According to r²SCAN, the Y-Cu compound Y3Cu in Immm has a states at the Fermi level of 0.91 per eV per atom.
At the r2SCAN+rVV10 level, SnTe2 in P63mc shows a states at the Fermi level of 0.29 per eV per atom.
According to r²SCAN, the titanium iron silicide TiFeSi in Amm2 has a states at the Fermi level of 0.45 per eV per atom.
According to r²SCAN, the Y-Sc compound Y3Sc2 in C2/c has a states at the Fermi level of 0.94 per eV per atom.
According to r²SCAN, the Ba-Cd-In compound Ba6Cd2In in Fmmm has a states at the Fermi level of 0.83 per eV per atom.
At the r²SCAN level, the Mg-Pd-Pt compound Mg2PdPt in Cmmm shows a states at the Fermi level of 0.20 per eV per atom.
At the r2SCAN+rVV10 level, La2Y2O in P4/mmm shows a states at the Fermi level of 0.72 per eV per atom.
According to r²SCAN, the Hf-Mn-Co compound Hf2MnCo in Fm-3m has a states at the Fermi level of 0.35 per eV per atom.